DFT results

Compound & Space group & Method & Result \\
\hline
BaLaIn & #129 & r2SCAN meta-GGA & quadrupole coupling size (La) 48.3 MHz; highest NQR line (La) 10.4 MHz; field gradient Vzz (In) -6.93 ×10²¹ V/m²; field gradient's asymmetry (In) 0.03; quadrupole coupling size (In) 129 MHz; highest NQR line (In) 21.6 MHz \\
Y4InAlO & #63 & r2SCAN meta-GGA & quadrupole coupling size (Al) 2.63 MHz; highest NQR line (Al) 0.783 MHz; field gradient Vzz (O) 4.08 ×10²¹ V/m²; field gradient's asymmetry (O) 0.00; quadrupole coupling size (O) 2.53 MHz; highest NQR line (O) 0.758 MHz \\
Ba2CaAl2Ge2 & #71 & r2SCAN meta-GGA & quadrupole coupling size (Ca) 1.13 MHz; highest NQR line (Ca) 0.230 MHz; field gradient Vzz (Al) -1.85 ×10²¹ V/m²; field gradient's asymmetry (Al) 0.78; quadrupole coupling size (Al) 6.55 MHz; highest NQR line (Al) 1.80 MHz \\
LaCoRu & #74 & r2SCAN meta-GGA & quadrupole coupling size (Co) 37.6 MHz; highest NQR line (Co) 8.05 MHz; field gradient Vzz (Ru) -9.38 ×10²¹ V/m²; field gradient's asymmetry (Ru) 0.81; quadrupole coupling size (Ru) 104 MHz; highest NQR line (Ru) 28.5 MHz \\
Sc2MgGeC & #123 & r2SCAN meta-GGA & quadrupole coupling size (Mg) 24.4 MHz; highest NQR line (Mg) 7.33 MHz; field gradient Vzz (Ge) -0.91 ×10²¹ V/m²; field gradient's asymmetry (Ge) 0.00; quadrupole coupling size (Ge) 4.32 MHz; highest NQR line (Ge) 0.720 MHz \\
AuBS2 & #15 & r2SCAN+rVV10 & quadrupole coupling size (B) 0.211 MHz; field gradient Vzz (S) -11.4 ×10²¹ V/m²; field gradient's asymmetry (S) 0.10 \\
C8H8BrNOTe & #15 & r2SCAN+rVV10 & quadrupole coupling size (N) 5.93 MHz; highest NQR line (N) 4.59 MHz; field gradient Vzz (Te) 78.1 ×10²¹ V/m²; field gradient's asymmetry (Te) 0.86; field gradient Vzz (Br) 35.7 ×10²¹ V/m²; field gradient's asymmetry (Br) 0.05 \\
La5As2O10Cl & #12 & r2SCAN meta-GGA & quadrupole coupling size (Cl) 6.81 MHz; highest NQR line (Cl) 3.91 MHz \\
MoMnB2 & Amm2 & r2SCAN meta-GGA & quadrupole coupling size (Mn) 13.0 MHz; highest NQR line (Mn) 3.89 MHz \\
MnSO4 & Cmcm & r2SCAN+U & quadrupole coupling size (S) 1.47 MHz; highest NQR line (S) 0.812 MHz \\
InTiTe2 & R3m & r2SCAN+rVV10 & quadrupole coupling size (Ti) 11.4 MHz; highest NQR line (Ti) 2.45 MHz \\
Ta2NiS4 & #164 & r2SCAN+rVV10 & quadrupole coupling size (Ta) 269 MHz; highest NQR line (Ta) 55.9 MHz \\
C10H8Br2CdI2N2 & #14 & r2SCAN+rVV10 & quadrupole coupling size (Br) 573 MHz; highest NQR line (Br) 287 MHz \\
KYZnCl6 & #163 & r2SCAN+rVV10 & quadrupole coupling size (Cl) 11.3 MHz; highest NQR line (Cl) 6.39 MHz \\
C10H6ClNO2 & #14 & r2SCAN+rVV10 & quadrupole coupling size (Cl) 68.5 MHz; highest NQR line (Cl) 34.3 MHz \\
Ni3PtO & #221 & r2SCAN meta-GGA & quadrupole coupling size (O) 0.064 MHz; highest NQR line (O) 0.019 MHz \\